DFT results

compound & symmetry & system & theory & component of the lattice thermal conductivity tensor along c at 300 K (DFT-HSE06, BTE) [W/m·K] \\
\hline
TlLaSe2 & R-3m & temperature: 300 & HSE06 & 0.66 \\
PtSnO4 & Cmmm & temperature: 300 & HSE06 & 91.27 \\
PrZnSbO & P4/nmm & temperature: 300 & HSE06 & 1.87 \\
TlCuThTe3 & Pnma & temperature: 300 & HSE06 & 0.51 \\
osmium tetraboride & P4_2/nmc & temperature: 300 & HSE06 & 87.05 \\